1. LaRhAuSi2 (No. 119): r²SCAN asymmetry parameter of the electric field gradient at La 0.00, electric field gradient (EFG) Vzz at rhodium nuclei -1.76 ×10²¹ V/m², asymmetry parameter of the electric field gradient at Rh 0.00
2. CrMnPt14 (No. 123): r²SCAN asymmetry parameter of the electric field gradient at Cr 0.00, electric field gradient (EFG) Vzz at manganese nuclei -0.15 ×10²¹ V/m², asymmetry parameter of the electric field gradient at Mn 0.00
3. Sc6IrSb2 (No. 189): r²SCAN asymmetry parameter of the electric field gradient at Sb 0.00
4. spinel HgIn2S4: r²SCAN asymmetry parameter of the electric field gradient at S 0.00, S quadrupolar coupling constant CQ (absolute value) 7.78 MHz, S NQR frequency ν_NQR (highest line) 3.89 MHz
5. AcAu3Sc4O12 (Im-3): r²SCAN asymmetry parameter of the electric field gradient at O 0.18, O quadrupolar coupling constant CQ (absolute value) 7.34 MHz, O NQR frequency ν_NQR (highest line) 2.19 MHz
6. Ba4CaTa3O12 (No. 229): r²SCAN asymmetry parameter of the electric field gradient at Ta 0.00, Ta quadrupolar coupling constant CQ (absolute value) 4403 MHz, Ta NQR frequency ν_NQR (highest line) 943 MHz